Computed values

r2SCAN predicts that CdTe, doped with 10^17.3 cm⁻³ As and 10^16.8 cm⁻³ Cl, grown at 400 °C with anion share 0.2 has a log10 of the holes per cm³ of 17.07, an acceptor level of 0.0518 eV, a log10 of the solubility per cm³ of 18.78 and a supersaturation of -0.184 eV.
HSE06 gives BiBr2O2Sc (P4mm, no. 99) a theoretical least direct gap of 4.00 eV.
LDA predicts that MoNiTiW (F-43m, no. 216) has a volume of 13.9 Å³/atom.
PBEsol gives CHf2N2Ti (P3m1, no. 156) a volume of 11.0 Å³/atom.
r2SCAN predicts that N3VW2 (P-6m2, no. 187) (lattice fixed to that of Nb2VN3) (remark: doubtful) has a phonon-limited resistivity at 300 K of 27.9 μΩ cm.
vdW-DF3-opt2 predicts that cubic Br6K2Sn has a density of 3.90 g/cm³ and an energy above competing phases of 20 meV/atom. In the lab, Br6K2Sn (phase not stated) shows a density of 3.783 g/cm³.
r2SCAN gives GeN2SiTi4 (P-6m2, no. 187) a density of 5.30 g/cm³, an energy above competing phases of 48 meV/atom and a states at Fermi level of 0.42 per eV per atom.
r2SCAN gives Fe2LaO6 (P-31m, no. 162) a density of 5.34 g/cm³, an energy above competing phases of -32 meV/atom and a cohesive energy of 5.42 eV/atom.